CdSnSeTe in P3m1, #156 was studied in r²SCAN, where its unit cell volume equals 135.9 Å³ and its number of atoms in the cell equals 4.
the platinum tin selenide PtSnSe4 in P2/c, #13 was studied in HSE06+D3, where its unit cell volume equals 269.9 Å³ and its number of formula units Z equals 2.
Within PET-OMat-S (machine-learned potential), the platinum nickel germanide PtNiGe2 in Pmc2_1, #26 is found to have a unit cell volume of 121.9 Å³ and a number of formula units Z of 2.
Within GGA-PBEsol, InGaAlAs3 in P3m1 is found to have a unit cell volume (Z = 1) of 147.4 Å³.
RbTa(PO4)2 in C2/m, #12 was studied in r²SCAN, where its unit cell volume equals 380.4 Å³ and its number of formula units Z equals 2.
Within r²SCAN, intermetallic MnAl in Pmma, #51 is found to have a unit cell volume of 162.1 Å³ and a number of formula units Z of 6.
Na3OBr in Pm-3m, #221 was studied in r²SCAN, where its unit cell volume (5 atoms) equals 92.85 Å³.
Re2S3Se in P3m1, #156 was studied in PBE+D3(BJ), where its unit cell volume equals 103.9 Å³ and its number of formula units Z equals 1.
the scandium zinc silicide Sc3Zn4Si2 in P-62m, #189 was studied in HSE, where its unit cell volume equals 150.2 Å³ and its number of formula units Z equals 1.
Within r²SCAN, AlAsS4 in P-42c, #112 is found to have a unit cell volume (12 atoms) of 318.8 Å³ and a volume per atom of 26.57 Å³.
intermetallic NbCu4 in I4/m, #87 was studied in r²SCAN, where its unit cell volume (10 atoms) equals 128.3 Å³.
Within r²SCAN, InAl2NAs2 in P3m1, #156 is found to have a unit cell volume (Z = 1) of 120.8 Å³.
Within r²SCAN, Rb8Zn4Ge4O15(O2) in P2_1, #4 is found to have a unit cell volume (Z = 2) of 1081 Å³ and a volume per atom of 16.38 Å³.
Within HSE, rutile IrO2 is found to have a unit cell volume of 62.67 Å³ and a number of atoms in the cell of 6.
Within SevenNet-0 (machine-learned potential), InSbO4 in Cmmm, #65 is found to have a unit cell volume (Z = 2) of 154.0 Å³.
Within r²SCAN, TlInSe in C2/m is found to have a unit cell volume (12 atoms) of 365.6 Å³.
Within vdW-DF2, B2 IrAl is found to have a unit cell volume (Z = 1) of 29.10 Å³ and a volume per atom of 14.55 Å³.
Within r2SCAN+rVV10, the rubidium potassium thallium bromide RbK2Tl3Br6 in C2/m, #12 is found to have a unit cell volume (Z = 2) of 873.8 Å³.
Within TM, Cs4Au2PAs in Amm2, #38 is found to have a unit cell volume of 543.7 Å³ and a number of formula units Z of 2.
the bismuth ruthenium oxide BiRuO3 in R3c, #161 was studied in PET-OMat-S (machine-learned potential), where its unit cell volume (hexagonal axes, 30 atoms) equals 370.8 Å³.
Within HSEsol, rock-salt ScS in Fm-3m, #225 is found to have a unit cell volume (Z = 4) of 135.7 Å³ and a volume per atom of 16.96 Å³.
Within GGA-PBE, the zirconium hafnium oxide ZrHfO4 in C2, #5 is found to have a unit cell volume of 734.6 Å³ and a number of formula units Z of 4.
Within PET-MAD-S 1.6 (machine-learned potential), the titanium silicide Ti2Si in I4/mcm, #140 is found to have a unit cell volume of 187.2 Å³ and a number of atoms in the cell of 12.
NaScGeTe3 in P2_1/m, #11 was studied in r2SCAN+rVV10, where its unit cell volume equals 354.7 Å³, its number of formula units Z equals 2 and its volume per atom equals 29.56 Å³.